Task: estimate the r2SCAN+U result for CoK₂Pt₂S₄ (C2/m, #12).
Answer: unit-cell volume (18 atoms) 424.3 Å³ and volume per atom 23.57 Å³

Q: What does optB88-vdW give for As₃GePSnZn₂ (P1, #1)?
A: The cell volume is 195.1 Å³ and the number of atoms in the cell is 8.

Q: What does r2SCAN+U give for MgMo2O7 (Pa-3)?
A: The conventional cell volume is 715.6 Å³, the number of atoms in the cell is 40 and the volume per atom is 17.89 Å³.

Task: estimate the PET-OMat-S (machine-learned potential) result for V7Ge (Pm-3).
Answer: conventional cell volume (Z = 1) 108.1 Å³

Q: What does r2SCAN give for Ge₂PtZr (P4/nmm, #129)?
A: The conventional cell volume is 139.0 Å³, the number of formula units Z is 2 and the volume per atom is 17.38 Å³.

Q: What does r2SCAN give for Al₂As₂Ga₃N₃ (C2, #5)?
A: The cell volume V is 298.4 Å³ and the number of atoms in the cell is 20.

Q: What does r2SCAN give for AlBa₂O₆Ta (P4/mmm, #123)?
A: The unit cell volume is 128.7 Å³ and the number of formula units Z is 1.

Q: What does LDA give for Cu3O4 (I41/amd)?
A: The volume of the conventional unit cell is 273.6 Å³ and the number of formula units Z is 4.